{"formula": "SbO5As", "sg": "C2/c", "xc": "r²SCAN shifted to the HSE06 gap", "refractive index n along [100] at λ = 589 nm": 1.81, "nb(589 nm)": 1.82, "refractive index at 589 nm normal to the ab plane": 1.85}
{"formula": "InPt2La", "sg": "P6_3/mmc", "xc": "DFT-r2SCAN", "ρ × λ (worst axis) [×10⁻¹⁶ Ω m²]": 20.3}
{"formula": "Cs3YP2O8", "sg": "P2_1", "xc": "DFT-HSE06", "theoretical direct gap Eg^dir [eV]": 6.26, "theoretical E_gap with SO coupling [eV]": 6.26}
{"formula": "SnPd7Ge2", "sg": "I4/mmm", "xc": "DFT-r2SCAN", "DOS(EF) (with SOC) [per eV per atom]": 0.30}
{"formula": "Y4LaTe6", "sg": "Cmcm", "xc": "r²SCAN+rVV10", "electron occupation of the 5p subshell per tellurium atom": 4.5, "Te 5p-band center vs. EF (occupied states) [eV]": -4.00}
{"formula": "MoCsCl6", "sg": "R3m", "xc": "DFT-HSE06", "largest absolute integrated magnetization in any Mo atomic sphere [Bohr magnetons]": 0.70}
{"formula": "GaC4N2H4Cl3", "sg": "C2/c", "xc": "r²SCAN+rVV10", "C46 [GPa]": -4.0}
{"formula": "ZnAuTi2", "sg": "P4/mmm", "xc": "DFT-r2SCAN", "unscreened Drude plasma frequency ħω_p [eV]": 4.92, "lowest of the three principal unscreened plasma energies [eV]": 4.24, "energy of the lowest plasmon mode [eV]": 13.52, "solar absorptance αs (opaque) [%]": 42, "T_vis of a 10 nm film [%]": 28, "width of the photon-energy range with hyperbolic dispersion [eV]": 0.00}
{"formula": "Co4Ir5", "sg": "I4/mmm", "xc": "optB88-vdW", "remark": "not the ground state; doubtful: it includes the strain energy of another functional's geometry", "E_f [eV per atom]": 0.07}
{"formula": "MoCuO4-III", "xc": "DFT-PBEsol", "remark": "not the ground state; doubtful", "magnetic moment per atom [μB per atom]": 0.15}
{"formula": "TaVN2", "sg": "P-6", "xc": "PET-OMat-S (machine-learned potential)", "lowest q = 0 optical phonon frequency ν_opt (minus sign if imaginary) [1/cm]": 168.2}
{"formula": "Ni6PtCoSi8", "sg": "Pm", "xc": "DFT (LDA)", "DOS near EF (about ±0.4 eV) [states/eV per atom]": 0.283}
{"formula": "trigonal ZrLi2F6", "xc": "BLYP", "E_f [eV per atom]": -3.57}
{"formula": "WNbTa2B4", "sg": "Amm2", "xc": "DFT-r2SCAN", "unscreened Drude plasma frequency ħω_p [eV]": 5.44, "lowest of the three principal unscreened plasma energies [eV]": 4.76, "plasmonic figure of merit −ε′/ε″ at 633 nm": 0.06, "solar absorptance αs (opaque) [%]": 41, "T_vis of a 10 nm film [%]": 23, "mean imaginary dielectric constant ε₂ due to interband transitions at wavelengths of 800 to 2500 nm": 31}
{"formula": "K3SbS4", "sg": "I-43m", "xc": "r²SCAN+rVV10", "pressure coefficient of the band gap dE_g/dP [meV/GPa]": 28.4, "theoretical volume deformation potential of the band gap aV [eV]": -0.56, "theoretical logarithmic volume derivative of the minimum direct bandgap [eV]": 0.67, "bulk modulus under hydrostatic loading [GPa]": 19.9}
{"formula": "Ba2AsTe4", "sg": "P2_1/m", "xc": "r²SCAN+rVV10", "G-modulus [GPa]": 13.4, "E [GPa]": 34.5, "Poisson's ratio": 0.29, "D_calc [g/cm3]": 5.66, "bulk modulus under hydrostatic loading [GPa]": 27.4}